Calculated properties

RbGaHfBr6 [P-31c] by r²SCAN+rVV10 shifted to the HSE06 gap => ordinary refractive index at 589 nm 2.09, n (E ∥ c, λ = 589 nm) 1.92